Task: estimate the r2SCAN result for LiNb₃O₈ (C2/c).
Answer: average Bader volume per Li atom 3.3 Å3, average Bader volume per Nb atom 9.2 Å3 and average Bader volume per O atom 13.4 Å3

Task: estimate the r2SCAN+rVV10 result for K₄InNp₃Se₈ (R-3m).
Answer: calculated band gap 0.00 eV

Task: estimate the r2SCAN+rVV10 result for La₈As₃Se₅ (R-3m).
Answer: wavelength at the reflectance minimum 720 nm and reflectivity at the bottom of the spectral dip 6 %

Task: estimate the r2SCAN result for Sr2Sn3 (Immm).
Answer: E_f -0.60 eV atom⁻¹

Q: What does r2SCAN+U give for BaMn₂F₆ (P-31m)?
A: The band gap pressure coefficient is -3.2 meV/GPa, the calculated volume deformation potential of the band gap a_V is 0.18 eV, the calculated derivative of the smallest direct gap with respect to ln V is -0.14 eV, the fractional change in magnetic moment per fractional change in volume is 0.00 and the hydrostatic bulk modulus is 58.0 GPa.

Task: estimate the r2SCAN result for Ni8Ge2P (Immm).
Answer: volume-specific absorption cross-section σ_abs/V of a small sphere in H₂O (400–700 nm) 22 μm²/μm³ and volume-specific absorption cross-section σ_abs/V of a small sphere in H₂O (700–1350 nm) 4.9 μm²/μm³

Q: What does r2SCAN+rVV10 give for amorphous Si₂₃Se₇₇ (at.%) (remark: a learned potential made the glass)?
A: The ρ is 3.57 g/cm³.

Task: estimate the HSE06 result for In₃AlSbAs₃ (Pm).
Answer: calculated band gap 0.53 eV

Q: What does r2SCAN give for the Fe₇Ni₂(10-10) surface (P-3m1)?
A: The surface energy is 2.55 J/m^2.

Q: What does r2SCAN give for TaPdP₂ (Pnma)?
A: The N(E_F) with SOC is 0.26 per eV per atom.

Q: What does r2SCAN+rVV10 give for AgCrO₃F (C2/m)?
A: The minimum Cr–O interatomic distance is 1.61 Å, the minimum Cr–F interatomic distance is 1.76 Å and the minimum Ag–O interatomic distance is 2.20 Å.

Task: estimate the PBEsol result for MgHfZrZn (P4mm) (remark: without LO-TO splitting).
Answer: highest optical phonon frequency at Γ 234 cm-1

Task: estimate the r2SCAN result for the 155Gd Mössbauer resonance in Cs₂LaGdO₄ (P-3m1).
Answer: Gd Mössbauer isomer shift with respect to a source in SmPd₃ 0.55 mm/s, quadrupolar coupling constant at the Gd nucleus 10.80 mm/s, main component V_zz of the EFG tensor at Gd 24.5 ×10²¹ V/m² and electric field gradient asymmetry η at the gadolinium nucleus 0.00

Q: What does r2SCAN give for Co₃B₇O₁₃Br (Cc)?
A: The total magnetic moment per atom is 0.38 Bohr magnetons per atom.

Task: estimate the r2SCAN+U result for Mg₂Mn(PO₄)₂ (P2₁/c).
Answer: electron occupation of the 3d subshell per manganese atom 5.2, occupied Mn 3d band center relative to the valence band maximum -1.95 eV, electron occupation of the 3p subshell per phosphorus atom 1.0, occupied P 3p band center relative to the valence band maximum -6.32 eV, electron occupation of the 2p subshell per oxygen atom 5.2 and occupied O 2p band center relative to the valence band maximum -4.09 eV

Q: What does r2SCAN give for a neutral magnesium vacancy (V_Mg) in hexagonal MgB₂ (Mg-rich)?
A: The defect formation enthalpy ΔH_f is 2.66 eV.

Q: What does r2SCAN + spin-orbit coupling give for free holes in wurtzite ZnSe (P6₃mc)?
A: The Seebeck coefficient (1e+18 cm⁻³ doping, 300 K) is 475 μV K⁻¹, the Seebeck coefficient (1e+19 cm⁻³ doping, 300 K) is 287 μV K⁻¹, the Seebeck coefficient (1e+20 cm⁻³ doping, 300 K) is 135 μV K⁻¹ and the Seebeck coefficient (1e+21 cm⁻³ doping, 300 K) is 40 μV K⁻¹.

Task: estimate the r2SCAN+rVV10 result for Te4O9 (R-3) (at 300 K).
Answer: third- to second-order force ratio F_3/F_2 in percent at classical thermal displacements 14, % of heat-carrying phonon scattering from 4ph processes 8 and tunnelling contribution as a percentage of thermal conductivity 12

Task: estimate the DD-RSH-CAM result for a silver-for-titanium substitution (Ag_Ti) in rutile (TiO₂).
Answer: transition level ε(0/1+) measured from the VBM 0.73 eV, donor ionization energy (0/1+) 3.34 eV, acceptor ionization energy (1-/0) 0.82 eV, transition level ε(1-/0) measured down from the CBM 3.25 eV, transition level ε(2-/1-) measured from the VBM 1.50 eV and transition level ε(2-/1-) measured down from the CBM 2.57 eV

Task: estimate the r2SCAN result for zircon-type DyAsO₄.
Answer: total (electronic + ionic) dielectric constant 9.2

Q: What does HSE06 with r2SCAN's spin-orbit shift give for 1L-WSe₂/1L-PtTeSe?
A: The calculated E_g(PtTeSe) is 1.13 eV and the calculated E_g(WSe₂) is 1.72 eV.

Q: What does HSE06 give for K₂SnBrI₃ (Immm)?
A: The calculated band gap is 1.24 eV.

Q: What does r2SCAN give for Ta3CSb (Cmcm)?
A: The second-order elastic constant C44 is 70.7 GPa, the second-order elastic constant C55 is 90.6 GPa and the second-order elastic constant C66 is 116 GPa.

Task: estimate the HSE06 result for TiVInC (P-6m2).
Answer: mean atomic volume 14.0 Å^3/atom

Q: What does HSEsol give for Nb₂C (P-3m1) (+1% biaxial strain in the (11-20) plane)?
A: The average DOS within approximately ±0.2 eV of the Fermi level is 0.215 states/eV per atom, the mean magnitude of the group velocity on the Fermi surface is 3.556 10⁵ m/s, the energy relative to the unstrained structure is 3.861 meV per atom and the average of the two in-plane principal stresses (tension taken as positive) is 4.709 GPa.

Task: estimate the HSE06+D3(BJ) result for C₄H₁₂Br₂CuN₂₀ (P4nc).
Answer: mean atomic volume 10.7 Å^3/atom

Task: estimate the r2SCAN result for Zr₄Ni₃Rh (Pmm2).
Answer: lightness (L*) 78, a* coordinate in CIELAB color space 0.00, CIELAB b* (+ yellow, − blue) 4 and chroma in the CIE L*a*b* colour space 4

Q: What does r2SCAN give for Ti₆GaP₂ (P-62m)?
A: The main component V_zz of the EFG tensor at Ga is -3.32 ×10²¹ V/m², the electric field gradient asymmetry η at the gallium nucleus is 0.00, the Ga quadrupolar coupling magnitude is 13.7 MHz, the Ga NQR frequency ν_NQR (highest line) is 6.86 MHz, the main component V_zz of the EFG tensor at P is 1.62 ×10²¹ V/m² and the electric field gradient asymmetry η at the phosphorus nucleus is 0.00.

Q: What does PBEsol give for NaMgAs (R-3m) (remark: without LO-TO splitting)?
A: The highest optical phonon frequency at Γ is 278 cm-1.

Q: What does r2SCAN+rVV10 give for Cd₃BeS₄ (I-42m)?
A: The mean atomic volume is 21.8 Å^3/atom.

Task: estimate the PET-OMat-S (machine-learned potential) result for BeSnPAs (I2₁2₁2₁).
Answer: E_f -0.21 eV atom⁻¹

Task: estimate the r2SCAN result for Ca₂Rh₃Ge (R-3m).
Answer: second-order elastic constant C11 208 GPa, second-order elastic constant C12 74.4 GPa, second-order elastic constant C13 85.5 GPa, second-order elastic constant C33 214 GPa, second-order elastic constant C44 38.7 GPa and second-order elastic constant C14 8.6 GPa